First-principles data

Crystal  Symmetry  Functional  Formation energy [eV/atom]
FeIr  Pm-3m  r²SCAN  -0.2
BaInAsS  Cmc2₁  r²SCAN  -1.3
NbSiC  P4/nmm  PET-MAD-S 1.6 (machine-learned potential)  -0.2
Na2CaHfF8  I-4  r²SCAN  -3.8
HfTiC  R3m  r²SCAN  -0.8
RbCuTe  P6₃/mmc  r2SCAN+rVV10  -0.7
Li5PO  C2/m  r2SCAN+rVV10  -1.3
Ga₂GeSb₂Te₅  P-3m1  r2SCAN+rVV10  -0.2